Computed values

According to r2SCAN+rVV10, Tl₂HgAuCl₆ in C2/m, #12 has an electron effective mass along the b axis of 2.5 m_0 and an effective electron mass at 3° to the c direction of 6.8 m_0. At the DFT (r2SCAN) level, Rb₂La₂PuO₆ in C2/m, #12 shows an electron effective mass along the a axis of 2.7 m_0 and an electron effective mass along the b axis of 4.6 m_0. According to r2SCAN+rVV10, TlOH in P2₁, #4 has an electron effective mass along the a axis of 0.29 m_0, an electron effective mass along the b axis of 0.36 m_0 and an effective mass of electrons along the ab-plane normal of 0.86 m_0. According to r2SCAN+rVV10, C4H21NO6 in P21/m has a me* along [101] of 0.75 m_0, an electron effective mass along the b axis of 0.83 m_0 and an electron effective mass me* at 7° to [101̄] of 1.1 m_0. According to DFT (r2SCAN), LaCuMg₂S₄ in Cmcm, #63 has an electron effective mass along the b axis of 0.47 m_0, an electron effective mass along the a axis of 0.52 m_0 and an electron effective mass along c of 0.66 m_0. At the DFT (r2SCAN) level, LiPaGeS4 in Imma shows an electron effective mass along the b axis of 3.2 m_0 and an electron effective mass along the a axis of 8.4 m_0. According to r2SCAN+rVV10, KSbCl₄ in C2/c, #15 has an electron effective mass along c of 1.0 m_0, an electron effective mass along the b axis of 2.6 m_0 and a conduction-band effective mass along the bc-plane normal of 2.8 m_0. At the DFT (r2SCAN) level, Rb₃BeH₅ in I4/mcm, #140 shows an in-plane (ab) electron effective mass of 1.5 m_0 and an electron effective mass along c of 0.57 m_0. According to r2SCAN+rVV10, C13H20N2O in P-1 has an effective electron mass at 16° to the c direction of 6.7 m_0, an effective electron mass along a direction 13° from [010] of 11 m_0 and a me* (11° from a*) of 22 m_0. At the DFT (r2SCAN) level, Ca₂Mn₂O₂SeS in Cm, #8 shows an electron effective mass me* at 28° to [101̄] of 0.61 m_0, an electron effective mass along the b axis of 0.84 m_0 and an electron effective mass me* at 15° to [101] of 1.7 m_0. At the DFT (r2SCAN) level, La₂Ta₃O₈S₂ in Pnnm, #58 shows an electron effective mass along the a axis of 1.8 m_0 and an electron effective mass along c of 3.6 m_0. At the DFT (r2SCAN) level, Mn₂GaCr₃S₈ in R3̄m, #166 shows an in-plane (ab) electron effective mass of 0.54 m_0 and an electron effective mass along c of 0.72 m_0. According to r2SCAN+rVV10, BaCdSb in C2/m, #12 has an electron effective mass along the b axis of 0.20 m_0, an electron effective mass me* at 7° to [101̄] of 0.34 m_0 and an electron effective mass me* at 22° from the (001) normal of 1.6 m_0. At the r2SCAN+rVV10 level, AgScTe₂ in P4̄m2, #115 shows an in-plane (ab) electron effective mass of 1.5 m_0 and an electron effective mass along c of 0.95 m_0. At the r2SCAN+U level, Ca₂Fe₇O₁₁ in C2/m, #12 shows an electron effective mass along the b axis of 1.0 m_0 and an electron effective mass along the a axis of 18 m_0. According to r2SCAN+rVV10, IrTe6Cl3 in R-3c has an in-plane (ab) electron effective mass of 1.3 m_0 and an electron effective mass along c of 0.34 m_0. According to DFT (r2SCAN), Ba5(AsO4)2(SO4)S in Pm has an effective electron mass at 13° to the c direction of 0.50 m_0, a me* (13° from a*) of 0.51 m_0 and an electron effective mass along the b axis of 0.56 m_0. At the DFT (r2SCAN) level, LiGd2RuO6 in P21/c shows an electron effective mass along the b axis of 1.9 m_0 and a me* (22° from a*) of 4.7 m_0. At the r2SCAN+rVV10 level, TlRuO₄Cl in C2/m, #12 shows an electron effective mass me* at 27° to [101] of 3.4 m_0, an electron effective mass me* at 2° to [101̄] of 4.2 m_0 and an electron effective mass along the b axis of 6.2 m_0. At the DFT (r2SCAN) level, BaAlGeH in P3m1, #156 shows an in-plane (ab) electron effective mass of 0.28 m_0 and an electron effective mass along c of 1.2 m_0. According to DFT (r2SCAN), LiAgRuCl₆ in P3̄1c, #163 has an in-plane (ab) electron effective mass of 4.9 m_0. According to DFT (r2SCAN), FrRb₂F₃ in Immm, #71 has an electron effective mass along the a axis of 0.40 m_0, an electron effective mass along the b axis of 0.43 m_0 and an electron effective mass along c of 0.45 m_0. According to r2SCAN+rVV10, C₈H₁₈Br₄Si₂ in P1̄, #2 has an electron effective mass me* at 2° to [101] of 0.38 m_0, an electron effective mass me* at 13° to [101̄] of 3.0 m_0 and a me* at 6° from the (010) plane normal of 11 m_0. At the r2SCAN+U+rVV10 level, KCu₂TiCl₈ in P1̄, #2 shows an effective electron mass at 12° to the c direction of 4.3 m_0, a conduction-band effective mass at 13° from the a axis of 6.8 m_0 and a me* at 15° from the (010) plane normal of 12 m_0.